When NpTe2 (P4/nmm) is calculated with r²SCAN+rVV10, the cohesive energy is 4.52 eV per atom, the Fermi-level density of states is 0.20 per eV per atom, the unrenormalized Sommerfeld coefficient γ_0 is 1.41 mJ/(mol K²), the density is 9.09 g cm⁻³ and the formation enthalpy with spin-orbit coupling is -1.139 eV per atom.
We ran r2SCAN on In (indium) (R-3m, no. 166) and found that its cohesive energy is 2.40 eV per atom, its Fermi-level density of states is 0.39 per eV per atom, its unrenormalized Sommerfeld coefficient γ_0 is 0.93 mJ/(mol K²) and its density is 7.02 g cm⁻³. When In (I4/mmm) is measured, the cohesive energy is 244 kJ/mol, or 2.53 eV per atom (heat of atomization at 298 K). When In (body-centered tetragonal, I4/mmm) is measured, the Sommerfeld coefficient is 1.69 mJ/(mol K²). When In (face-centred tetragonal, I4/mmm) is measured, the density is 7.31 g/cm³ (293 K).
When In7Ga2 (P-31m) is calculated with r2SCAN, the cohesive energy is 2.44 eV per atom, the Fermi-level density of states is 0.40 per eV per atom, the unrenormalized Sommerfeld coefficient γ_0 is 8.37 mJ/(mol K²) and the density is 6.73 g cm⁻³.
When Cu3VZn2 (P4/mmm, no. 123) is calculated with r2SCAN, the cohesive energy is 3.26 eV per atom, the Fermi-level density of states is 0.44 per eV per atom, the unrenormalized Sommerfeld coefficient γ_0 is 6.24 mJ/(mol K²) and the density is 8.21 g cm⁻³.
When CsNpPdTe3 (P2_1/m, no. 11) is calculated with r²SCAN+rVV10, the cohesive energy is 3.95 eV per atom, the Fermi-level density of states is 0.29 per eV per atom, the unrenormalized Sommerfeld coefficient γ_0 is 4.08 mJ/(mol K²), the density is 6.55 g cm⁻³ and the formation enthalpy with spin-orbit coupling is -0.992 eV per atom.
We ran r2SCAN on NpSn3 (Pm-3m, no. 221) and found that its cohesive energy is 3.88 eV per atom, its Fermi-level density of states is 0.60 per eV per atom, its unrenormalized Sommerfeld coefficient γ_0 is 5.68 mJ/(mol K²), its density is 9.60 g cm⁻³ and its formation enthalpy with spin-orbit coupling is -0.309 eV per atom. In the lab, NpSn3 (Pm-3m) shows a Sommerfeld coefficient of 242 mJ/(mol K²) (paramagnetic state, above the Neel temperature, specific heat).
When Au3Pd4V2 (C2/m, no. 12) is calculated with r2SCAN, the cohesive energy is 4.19 eV per atom, the Fermi-level density of states is 0.63 per eV per atom, the unrenormalized Sommerfeld coefficient γ_0 is 13.41 mJ/(mol K²), the density is 13.23 g cm⁻³ and the formation enthalpy with spin-orbit coupling is -0.196 eV per atom.
We ran r²SCAN+rVV10 on AmCeSe3 (Cmcm, no. 63) and found that its cohesive energy is 4.98 eV per atom, its Fermi-level density of states is 1.04 per eV per atom, its unrenormalized Sommerfeld coefficient γ_0 is 12.25 mJ/(mol K²), its density is 7.41 g cm⁻³ and its formation enthalpy with spin-orbit coupling is -1.970 eV per atom.
We ran r2SCAN on Ga3In6Zn (P2_1/c, no. 14) and found that its cohesive energy is 2.40 eV per atom, its Fermi-level density of states is 0.36 per eV per atom, its unrenormalized Sommerfeld coefficient γ_0 is 8.4 mJ/(mol K²) and its density is 6.89 g cm⁻³.
When V5GaAl2 (I4/mmm) is calculated with r2SCAN, the cohesive energy is 4.40 eV per atom, the Fermi-level density of states is 0.85 per eV per atom, the unrenormalized Sommerfeld coefficient γ_0 is 15.92 mJ/(mol K²) and the density is 5.62 g cm⁻³.
When GaIn8Sn2 (Immm, no. 71) is calculated with r2SCAN, the cohesive energy is 2.53 eV per atom, the Fermi-level density of states is 0.41 per eV per atom, the unrenormalized Sommerfeld coefficient γ_0 is 10.7 mJ/(mol K²), the density is 6.94 g cm⁻³ and the formation enthalpy with spin-orbit coupling is 0.066 eV per atom.
We ran r2SCAN on Mn9Ti2Zr (C2/m, no. 12) and found that its cohesive energy is 3.72 eV per atom, its Fermi-level density of states is 0.62 per eV per atom, its unrenormalized Sommerfeld coefficient γ_0 is 17.6 mJ/(mol K²) and its density is 6.39 g cm⁻³.
We ran r2SCAN on AlMnZr (Amm2, no. 38) and found that its cohesive energy is 4.59 eV per atom, its Fermi-level density of states is 0.56 per eV per atom, its unrenormalized Sommerfeld coefficient γ_0 is 3.99 mJ/(mol K²) and its density is 5.55 g cm⁻³.
We ran r2SCAN on La5Zn (P4/mmm, no. 123) and found that its cohesive energy is 3.65 eV per atom, its Fermi-level density of states is 1.10 per eV per atom, its unrenormalized Sommerfeld coefficient γ_0 is 15.54 mJ/(mol K²) and its density is 6.10 g cm⁻³.
When CV3Zn (Cmcm, no. 63) is calculated with r2SCAN, the cohesive energy is 4.95 eV per atom, the Fermi-level density of states is 0.63 per eV per atom, the unrenormalized Sommerfeld coefficient γ_0 is 7.45 mJ/(mol K²) and the density is 6.41 g cm⁻³.
We ran r2SCAN on Ca2N4PaPu (P2/m, no. 10) and found that its cohesive energy is 5.72 eV per atom, its Fermi-level density of states is 0.09 per eV per atom, its unrenormalized Sommerfeld coefficient γ_0 is 1.68 mJ/(mol K²), its density is 8.19 g cm⁻³ and its formation enthalpy with spin-orbit coupling is -1.625 eV per atom.
We ran r2SCAN on GaIn3Sn3 (P-1, no. 2) and found that its cohesive energy is 2.76 eV per atom, its Fermi-level density of states is 0.47 per eV per atom, its unrenormalized Sommerfeld coefficient γ_0 is 7.77 mJ/(mol K²), its density is 7.05 g cm⁻³ and its formation enthalpy with spin-orbit coupling is 0.075 eV per atom.
We ran r2SCAN on Ti3Mn4Ga (P4/mmm) and found that its cohesive energy is 3.91 eV per atom, its Fermi-level density of states is 0.90 per eV per atom, its unrenormalized Sommerfeld coefficient γ_0 is 16.96 mJ/(mol K²) and its density is 6.18 g cm⁻³.